Compound & Symmetry & Method & Density [g/cm³] & Energy above competing phases [meV/atom] & Cohesive energy [eV/atom] & States at Fermi level [per eV per atom] \\
\hline
LiRh4In3Ga2 & Cmmm & r2SCAN & 9.73 & 88 & 4.15 & 0.30 \\
VNiSi & Pnma & r2SCAN & 6.25 & -51 & 5.28 & 0.24 \\